DFT results

Compound  Symmetry  Theory  Result
gamma′-Ni3Al  Pm-3m  DFT (PBE)  unit cell volume (4 atoms) 45.36 Å³
alpha-SnO  P4/nmm  PBE+D3(BJ)  unit cell volume 69.83 Å³; number of atoms in the cell 4; volume per atom 17.46 Å³